DFT results

Crystal & Symmetry & Functional & Result \\
\hline
Li$_{2}$PdP$_{2}$O$_{7}$ & Imma, no. 74 & PET-OMat-S (machine-learned potential) & unit cell volume (Z = 4) 626.4 Å³ \\
Cd$_{3}$ZnS$_{4}$ & R3m, no. 160 & DFT (r2SCAN) & unit-cell volume (hexagonal axes) 574.4 Å³; number of formula units Z 3 \\